NbYO4 [P-4m2] | DFT-PBE | unit-cell volume 70.30 Å³ | number of formula units Z 1
CrYO4 [I41/amd] | DFT-PBEsol | conventional cell volume 311.6 Å³ | number of formula units Z 4 | volume per atom 12.98 Å³
Al4P3As [Cm] | DFT-r2SCAN | volume of the conventional unit cell (16 atoms) 336.8 Å³
Mo3N4 [C2/m] | r2SCAN+rVV10 | cell volume V 852.6 Å³ | number of atoms in the cell 84
Zn6K3Sb4As2 [I4/mmm] | r2SCAN+rVV10 | unit cell volume (Z = 2) 764.7 Å³
FeTbO3 [Pnma] | r2SCAN+U | unit-cell volume (Z = 4) 227.0 Å³
CsAgSe [P63/mmc] | PET-MAD-S 1.6 (machine-learned potential) | conventional cell volume (Z = 2) 195.5 Å³
monoclinic CuF2 [P21/c] | r2SCAN0 | unit cell volume (6 atoms) 67.56 Å³
quartz-type AlAsO4 | SevenNet-0+D3(BJ) (machine-learned potential) | volume of the unit cell 245.4 Å³ | number of atoms in the cell 18 | volume per atom 13.63 Å³
W2GeSi3 [Cm] | DFT-r2SCAN | volume of the conventional unit cell (12 atoms) 166.0 Å³
Sn6AgBa2 [P-3m1] | DFT-r2SCAN | volume of the conventional unit cell 267.4 Å³ | number of formula units Z 1 | volume per atom 29.71 Å³
Al2GaCu8 [P-1] | PET-MAD-S 1.6 (machine-learned potential) | cell volume V (11 atoms) 134.4 Å³